Simulation summary

r2SCAN+D3(BJ) gives monoclinic AsBi₃P₂ [Cm] a mean distance from P to its 3 nearest neighbours of 2.684 Å and a mean distance from Bi to its 3 nearest neighbours of 2.708 Å.